Computed values

Formula  Space group  System  Method  Remark  Result
CaGa6Te10  C2  -  r2SCAN+SOC  -  SOC-corrected r2SCAN band gap 1.06 eV
Pd4Cu4Ag  P-1  -  r2SCAN  -  unscreened plasma energy of the conduction electrons 5.53 eV; smallest principal value of unscreened ħω_p 5.08 eV; plasmonic FOM (−Re ε/Im ε) at 633 nm 0.49; αs (opaque sample) 35 %; VLT (10 nm film) 27 %; bandwidth of hyperbolic dispersion 0.00 eV
triclinic C₁₆H₁₆CdN₆O₈  P1̄  free carriers (electrons)  HSE06+SOC  The electrons are so heavy that they may hop rather than move in bands, which the calculation assumes  Seebeck coefficient α for a doping density of 1e+18/cm³ at 600 K -749 uV/K; Seebeck coefficient α for a doping density of 1e+19/cm³ at 600 K -550 uV/K; Seebeck coefficient α for a doping density of 1e+20/cm³ at 600 K -351 uV/K; Seebeck coefficient α for a doping density of 1e+21/cm³ at 600 K -141 uV/K
Mg3ZnSe3Te  Pm  -  r2SCAN  -  lowest Γ-point phonon frequency excluding acoustic modes (imaginary reported as negative) 49.61 cm⁻¹
AgZnGaTe3  Cm  -  r2SCAN+SOC  The undoped crystal's own electrons and holes change the coefficient by 10 μV/K or more up to 10¹⁸ per cm³ at 600 K and up to 10¹⁹ at 900 K, and the second set's often at heavier doping and lower temperature too. Those values, of which some even have their sign reversed, hang on the gap, and on giving electrons and holes the same relaxation time. r2SCAN usually makes a gap too narrow. HSE06 gives these bands a gap of 0.83 eV  electrical conductivity per relaxation time σ/τ of the undoped material at room temperature 0.00023 ×10¹⁸ per Ω m s; electrical conductivity per relaxation time σ/τ of the undoped material at 600 K 0.050 ×10¹⁸ per Ω m s; electrical conductivity per relaxation time σ/τ of the undoped material at 900 K 0.42 ×10¹⁸ per Ω m s
tetragonal LuCu₂O₄  I4₁/a  (211) facet, O termination above Cu, from the bulk band edges  r2SCAN  -  E_vac − E_VBM 5.60 eV
tetragonal LiNi₂P₂  I4/mmm  -  PBEsol  -  lowest Γ-point phonon frequency excluding acoustic modes (imaginary reported as negative) 166.4 cm⁻¹
amorphous Sn9Te74S17  -  -  r2SCAN+rVV10  a learned potential made the glass; this method failed its lab check; its conductivities tend to be low  harmonic Allen-Feldman heat conductivity at room temperature 0.136 W/m-K; coefficient of thermal diffusivity at room temperature 0.116 mm²/s
amorphous Nb0.6Ga0.4O2.1 on 4H-SiC  -  -  dielectric-dependent PBE0  a learned potential made the glass  calculated energy gap of the insulator 5.553 eV
triclinic C₂₄H₃₂Cl₁₂N₆O₂Pd₃  P1̄  -  r2SCAN+rVV10  -  average net Bader charge per N atom -1.29 e; average net Bader charge per H atom 0.28 e; average net Bader charge per Pd atom 0.65 e; average net Bader charge per C atom 0.24 e; average net Bader charge per O atom -1.19 e; average net Bader charge per Cl atom -0.56 e
trigonal ScZrN  P3m1  -  r2SCAN  -  unscreened plasma energy of the conduction electrons 2.83 eV; smallest principal value of unscreened ħω_p 1.82 eV; ħω of the lowest plasmon 14.46 eV; αs (opaque sample) 53 %; VLT (10 nm film) 36 %; bandwidth of hyperbolic dispersion 0.00 eV
orthorhombic Ca₂GaRhO₅  Cmc2₁  temperature: 300 K  r2SCAN  -  lattice contribution to the thermal conductivity along a within one grain of size 100 nm 10 W/m-K; lattice thermal conductivity along the b axis within a single 100 nm grain 2.8 W/m-K; c-axis lattice thermal conductivity of a single 100 nm grain 2.7 W/m-K
Sc2Ga9Al  P4/mmm  -  r2SCAN  -  optical dielectric constant (real part, 633 nm) -30; imaginary part of the relative permittivity at 633 nm 36
orthorhombic Sr₂NiPdAl₄  Amm2  -  r2SCAN  -  incompressibility 58 GPa
kesterite-type Cu₂ZnGeS₄  -  -  r2SCAN  -  pressure coefficient of the band gap dE_g/dP 53.5 meV/GPa; calculated dE_g/d ln V -4.44 eV; calculated logarithmic volume derivative of the minimum direct bandgap -4.44 eV; bulk modulus (K) 83.0 GPa
Na3LiHf2Te6  C2/m  -  r2SCAN+rVV10  -  electric field gradient (EFG) Vzz at lithium nuclei -0.013 ×10²¹ V/m²; EFG asymmetry (Li) 0.20; abs(CQ) for Li 0.013 MHz; highest nuclear quadrupole resonance frequency of lithium 0.006 MHz; electric field gradient (EFG) Vzz at hafnium nuclei -2.54 ×10²¹ V/m²; EFG asymmetry (Hf) 0.03
Li2W2O7  P-1  Zn on Li's site, site 2i at 0.14 0.5 0.77  r2SCAN with HSE06 band edges  further charges may be stable  PL FWHM (300 K, hole capture, initial charge 0) 0.70 eV
orthorhombic Ti₃GaC  Cmcm  -  MACE-MPA-0 (machine-learned potential)  -  lowest Γ-point phonon frequency excluding acoustic modes (imaginary reported as negative) 116.1 cm⁻¹
CdZnSe2  Cm  -  r2SCAN+rVV10  -  incompressibility 60 GPa
trigonal Rb₃AgMg₂Br₉  P3̄m1  -  HSE06  -  calculated Eg (one spin channel) 3.90 eV
orthorhombic SnS(100) grown on cubic Mg₂Ge(111)  -  -  r2SCAN+rVV10 with HSE06 band edges  -  hole barrier from the film into the substrate -0.98 eV
triclinic CoNi₇Pt₄  P1̄  -  r2SCAN  -  Fermi-level density of states 0.90 per eV per atom
trigonal TiRhZn  P3̄m1  -  r2SCAN  -  free-carrier plasma frequency 3.26 eV; vF,rms 3.62 ×10⁵ m/s; figure of merit ρ0λ 18.1 ×10⁻¹⁶ Ω m²; plasma frequency along the direction where it is lowest 2.87 eV; Drude plasma energy (maximum over directions) 3.43 eV; product of bulk resistivity and mean free path (ρ0λ) along the optimal axis 16.5 ×10⁻¹⁶ Ω m²
In0.9375Ga0.0625Sb/In0.875Al0.125Sb on InSb(001)  -  -  HSE06+SOC  a layer has next to no gap  electron barrier from the first layer into the second layer 0.168 eV; hole barrier from the first layer into the second layer 0.042 eV; calculated band gap Eg of the first layer 0.025 eV; calculated band gap Eg of the second layer 0.234 eV